Simulation summary

| Formula | Space group | System | Theory | Electronic heat capacity coefficient γ [mJ/(mol K²)] |
|---|---|---|---|---|
| RuAl2 | I4/mmm | - | PBEsol+DMFT | 0.660 |
| TiSi (titanium monosilicide) | P4/mmm, tetragonal | on the lattice of TiAl | PBEsol+DMFT | 3.218 |
| Co₃NbSi₂ | P4/mmm, tetragonal | - | PBEsol+DMFT | 16.944 |
| CrMoPt2Ni12 | Cmmm | - | PBEsol+DMFT | 101.89 |
| IrNi3 | C2/m | - | PBEsol+DMFT | 31.312 |
| Sn₂V | P6₂22, hexagonal | - | PBEsol+DMFT | 18.138 |
| PtNiFe₂V | P2/m, monoclinic | 1 + 1 superlattice | PBEsol+DMFT | 42.285 |
| Cu₂NiCo | C2/m, monoclinic | - | PBEsol+DMFT | 75.76 |